Simulation summary

1. HfSrSb₂ (R3̄m, No. 166): r²SCAN theoretical density 7.03 g/cm3, ΔE vs. competing phases -31 meV/atom, E_coh 4.24 eV atom⁻¹, DOS at the Fermi level 0.16 per eV per atom
2. Ta₄Ge₃Sn (Pm, No. 6): r²SCAN+SOC E_f 0.19 eV atom⁻¹
3. Ga₆Co₅Fe (Immm, No. 71): r²SCAN D(E) averaged from about 0.4 eV below to about 0.4 eV above EF 0.406 states/eV per atom
4. Ti₁₁Sc₅BiPbO₃₂ (Cm, No. 8): r²SCAN theoretical density 4.42 g/cm3, E_coh 6.60 eV atom⁻¹
5. C12H14Cl8N2Sb2 (P-1): r²SCAN+rVV10 antimony 5p occupation number per atom 1.6, barycentre of the filled part of the Sb 5p band referenced to the valence band edge Ev -3.76 eV, carbon 2p occupation number per atom 2.7, barycentre of the filled part of the C 2p band referenced to the valence band edge Ev -5.59 eV, chlorine 3p occupation number per atom 5.5, barycentre of the filled part of the Cl 3p band referenced to the valence band edge Ev -2.20 eV
6. NiMoTi₃ (Cmcm, No. 63): r²SCAN average volume per atom 14.9 A^3/atom
7. cubic LiF(100)/cubic BN(110) heterojunction: r²SCAN+rVV10 with HSE06 band edges valence-band edge of the film above that of the substrate -2.74 eV, conduction-band edge of the film above that of the substrate 3.31 eV
8. Sr3PtIn3Sn2 (P-62m): mBEEF D(E) averaged from about 0.2 eV below to about 0.2 eV above EF 0.368 states/eV per atom
9. CaSr₂AsN (P4/mmm, No. 123): r²SCAN+rVV10 modulus of rigidity 47.5 GPa, elastic modulus (E) 112 GPa, Poisson's ratio (μ) 0.18, theoretical density 4.14 g/cm3, bulk modulus under hydrostatic loading 57.9 GPa, universal elastic anisotropy index 0.17
10. Ga₆Fe₆Tm (Immm, No. 71): r²SCAN g(EF) 0.39 per eV per atom
11. Tl2InGaCl6 (R-3): HSE06 calculated direct band gap 3.37 eV, calculated SOC-corrected band gap 2.99 eV, calculated lowest direct bandgap including spin-orbit interaction 3.36 eV
12. GaZnAu₂Mg (P3m1, No. 156): r²SCAN electric field gradient Vzz at Mg 2.78 ×10²¹ V/m², asymmetry parameter η of the Mg EFG tensor 0.00, magnitude of CQ(Mg) 13.4 MHz, highest pure quadrupole resonance frequency of magnesium 4.02 MHz, electric field gradient Vzz at Zn -6.96 ×10²¹ V/m², asymmetry parameter η of the Zn EFG tensor 0.00
13. AlInP₂ (P4̄m2, No. 115), phosphorus vacancy (VP), at the chemical potential limit most favorable to the defect: r²SCAN with HSE06 band edges defect formation energy at mid-gap 2.48 eV
14. TaBa₃NaS₆ (R3̄c, No. 167): r²SCAN+rVV10 energy above the convex hull 0.0 meV/atom, E_coh 5.13 eV atom⁻¹, theoretical density 4.67 g/cm3, formation enthalpy with spin-orbit coupling -1.985 eV atom⁻¹
15. AuCu₅Pd₆ (Cmmm, No. 65): r²SCAN Pd 4d projected DOS at the Fermi level (states/eV per Pd atom) 0.54, Cu 3d projected DOS at the Fermi level (states/eV per Cu atom) 0.40, Au 5d projected DOS at the Fermi level (states/eV per Au atom) 0.40
16. Ga3AsTe3 (Pmn21): r²SCAN+rVV10 bulk/shear modulus ratio 1.59, compressional wave velocity 3.67 km/s, shear sound velocity 2.15 km/s, average acoustic velocity 2.38 km/s, T_Debye 232 K, minimal lattice thermal conductivity (k_min) 0.48 W/(m·K)